Calculated properties

Compound, Space group, Theory, Result
NaAg3VTe4, P-43m, DFT (PBEsol), volume of the unit cell 272.8 Å³; number of formula units Z 1
phoenicochroite (CrPb2O5), -, DFT (PBEsol), volume of the unit cell 512.1 Å³; number of atoms in the cell 32
strontium hexafluorogermanate, R-3m, optB88-vdW, volume of the unit cell (hexagonal axes) 305.2 Å³; number of formula units Z 3
Cd2Hg5S7, R3m, WC, "volume of the unit cell (hexagonal axes, 42 atoms) 1081 Å³"
Cu3PtNi2, P3m1, HSE06 hybrid DFT, volume of the unit cell (6 atoms) 75.59 Å³; volume per atom 12.60 Å³
Cu2SiS3, Imm2, r2SCAN meta-GGA, volume of the unit cell 209.2 Å³; number of atoms in the cell 12; volume per atom 17.44 Å³
BaAg5, P6/mmm, r2SCAN+SOC, volume of the unit cell (Z = 1) 136.2 Å³; volume per atom 22.70 Å³
BaYCuO3, Cmcm, r2SCAN meta-GGA, volume of the unit cell (24 atoms) 408.7 Å³
K3Y3AgMg4GaSe3S9, P1, r2SCAN meta-GGA, volume of the unit cell (Z = 1) 602.2 Å³
AlHfCN, R3m, MACE-MPA-0 (machine-learned potential), volume of the unit cell (hexagonal axes) 130.1 Å³; number of atoms in the cell 12; volume per atom 10.84 Å³
NbWO5, C2/c, r2SCAN+U, volume of the unit cell (28 atoms) 343.0 Å³
InGa5P2As4, Pm, DFT (PBEsol), volume of the unit cell (Z = 1) 271.9 Å³; volume per atom 22.66 Å³
Zn2BiNbN4, Pm, PET-OMAD-S (machine-learned potential), volume of the unit cell 104.6 Å³; number of formula units Z 1
Hf5TiFe4Ni2, I4/mmm, r2SCAN meta-GGA, volume of the unit cell 360.0 Å³; number of formula units Z 2
LaOs2P2, I4/mmm, r2SCAN meta-GGA, volume of the unit cell 180.3 Å³; number of formula units Z 2
nickel(II) sulfate, Cmcm, DFT-LDA, volume of the unit cell (Z = 4) 239.8 Å³; volume per atom 9.990 Å³
SrNiC, P4/nmm, r2SCAN+rVV10, volume of the unit cell 105.7 Å³; number of formula units Z 2; volume per atom 17.62 Å³
TaPO2N2, I41md, r2SCAN+rVV10, volume of the unit cell 243.6 Å³; number of formula units Z 4
wurtz-stannite Cu2MgSiS4, -, PBE+D3, volume of the unit cell 293.0 Å³; number of atoms in the cell 16
PbSiGe2, P3m1, DFT (PBE), volume of the unit cell 220.1 Å³; number of formula units Z 2
2H-tin disulfide, P-3m1, DFT-LDA, volume of the unit cell (3 atoms) 64.23 Å³
FeCo2Rh, I-4m2, SevenNet-l3i5 (machine-learned potential), volume of the unit cell (8 atoms) 92.05 Å³
Zn7S4Se3, R3m, MACE-MPA-0 (machine-learned potential), volume of the unit cell (hexagonal axes) 911.0 Å³; number of formula units Z 3
BaSiTeO6, P-6c2, MACE-MPA-0 (machine-learned potential), volume of the unit cell 259.7 Å³; number of formula units Z 2
Cr2InB2, Cmmm, r2SCAN meta-GGA, volume of the unit cell (10 atoms) 107.0 Å³
HfAl3Si, Cm, r2SCAN meta-GGA, volume of the unit cell (10 atoms) 166.2 Å³; volume per atom 16.62 Å³
Ca3Ag4Au3, P21/m, r2SCAN meta-GGA, volume of the unit cell (80 atoms) 1750 Å³; volume per atom 21.88 Å³
Cs23Ba3GdNi4F48, P1, r2SCAN+U, volume of the unit cell (79 atoms) 1801 Å³
MgHfRh2, P4/mmm, r2SCAN meta-GGA, volume of the unit cell 64.16 Å³; number of atoms in the cell 4
La6O6SeS2, P-31m, MACE-MPA-0 (machine-learned potential), volume of the unit cell 303.3 Å³; number of atoms in the cell 15; volume per atom 20.22 Å³
In2Sc3Al3N8, Cm, SevenNet-0 (machine-learned potential), volume of the unit cell 427.7 Å³; number of formula units Z 2
Nd2Fe3Ni9As7, P-6, DFT (PBE), volume of the unit cell (21 atoms) 299.0 Å³; volume per atom 14.24 Å³